{"formula": "melt-quenched amorphous 81.7SiO2-14.8Al2O3-3.6B2O3 (mol%)", "xc": "r²SCAN", "remark": "a learned potential made the glass", "ε(0)": 4.363}
{"formula": "Cd2At3Br", "sg": "Pmm2, #25", "xc": "r2SCAN+rVV10", "electron effective mass [m_e]": 0.19}
{"formula": "CuAu6Al2", "sg": "P-62m, #189", "xc": "r²SCAN", "total magnetic moment per atom [Bohr magnetons per atom]": 0.0}
{"formula": "La3Ga4Si6", "sg": "P-3m1", "xc": "r²SCAN", "ρλ product along the least favorable axis [×10⁻¹⁶ Ω m²]": 80.7}